Computed values

cubic lead zirconate (Pm-3m, #221) | GGA-PBE | cell volume (Z = 1): 73.39 Å³ | volume per atom: 14.68 Å³
triclinic CsLuSn2Se6 (P1, #1) | HSEsol | unit cell volume (10 atoms): 328.7 Å³
cubic ScSn3Ge4 (Pm-3m, #221) | GGA-PBE | volume of the unit cell: 190.7 Å³ | number of formula units Z: 1 | volume per atom: 23.84 Å³
hexagonal AgNiZn (P-62m, #189) | LDA | cell volume (9 atoms): 121.5 Å³ | volume per atom: 13.50 Å³
rhombohedral Mg2SSe (R-3m, #166) | WC | conventional cell volume (hexagonal axes): 226.4 Å³ | number of formula units Z: 3
tetragonal Cu2Cd4ZnInS8 (P-42m, #111) | r²SCAN | unit cell volume: 360.2 Å³ | number of atoms in the cell: 16 | volume per atom: 22.51 Å³
RuSbAs (P21/c) | r2SCAN+rVV10 | volume of the unit cell: 227.0 Å³ | number of formula units Z: 4
ScCoIrB2 (I-4m2) | r²SCAN | cell volume V: 112.4 Å³ | number of atoms in the cell: 10